First-principles data

compound, symmetry, theory, result
AuI2Br, "P-1, no. 2", r2SCAN+rVV10, unit cell volume 279.1 Å³; number of formula units Z 2; volume per atom 34.89 Å³
HfTiV2Si4, Pm, r²SCAN, unit cell volume (8 atoms) 115.9 Å³
SnCSi6, Pmm2, HSE, unit cell volume 147.3 Å³; number of formula units Z 1
Sc3RuPt2, "P4/mmm, no. 123", HSE, unit cell volume (6 atoms) 102.7 Å³
TiVO4, "Cmmm, no. 65", GGA-PBE, unit cell volume (Z = 2) 124.2 Å³; volume per atom 10.35 Å³
CsAuTe, "Cmcm, no. 63", GGA-PBEsol, unit cell volume 496.3 Å³; number of formula units Z 4
BaPbMo2O8, I-4, GGA-PBEsol, unit cell volume 372.0 Å³; number of formula units Z 2
SrPtCuZn, "R3m, no. 160", GGA-PBEsol, unit cell volume (hexagonal axes) 251.2 Å³; number of atoms in the cell 12; volume per atom 20.93 Å³
Sr2Sb2O2Se3, "C2/m, no. 12", r²SCAN, unit cell volume (Z = 2) 431.3 Å³
Au5Cu2, C2/c, r²SCAN, unit cell volume (28 atoms) 447.5 Å³
BaIr5B3, "P4/nbm, no. 125", r²SCAN, unit cell volume 283.9 Å³; number of atoms in the cell 18; volume per atom 15.77 Å³
CaZn2P2, "P-3m1, no. 164", r²SCAN, unit cell volume 95.08 Å³; number of formula units Z 1
Na2Pb3Br8, "R-3m, no. 166", r2SCAN+rVV10, "unit cell volume (hexagonal axes, 39 atoms) 1363 Å³"
CsBa3La4Au12Zn4, P6/mmm, r²SCAN, unit cell volume (Z = 1) 638.2 Å³
SrLaZnTaO6, P21, r²SCAN, unit cell volume 256.6 Å³; number of atoms in the cell 20
MnPtP, "P4/nmm, no. 129", WC, unit cell volume (6 atoms) 82.37 Å³
CaLa3Pt2Si2, Pm, r²SCAN, unit cell volume 204.2 Å³; number of formula units Z 1
LaPb2TaO6, "C2/m, no. 12", r²SCAN, unit cell volume (Z = 2) 311.3 Å³
NiSiP2, "P3m1, no. 156", PET-OMat-S (machine-learned potential), unit cell volume 67.78 Å³; number of atoms in the cell 4; volume per atom 16.95 Å³
LiNiAlBr6, "P-1, no. 2", r²SCAN, unit cell volume (Z = 2) 531.4 Å³
Sr2Sn, "Pnma, no. 62", GGA-PBEsol, unit cell volume 438.9 Å³; number of atoms in the cell 12
In2S3, "R-3m, no. 166", r2SCAN+rVV10, "unit cell volume (hexagonal axes, 15 atoms) 336.5 Å³"
KMgP, "P-43m, no. 215", HSEsol, unit cell volume (Z = 4) 303.1 Å³
Hg2SSe, P1, PET-OMat-S (machine-learned potential), unit cell volume 231.2 Å³; number of formula units Z 2